Formula; Space group; Theory; Highest polar longitudinal frequency [cm-1]
Rb2W2O7; P21/c; r²SCAN; 921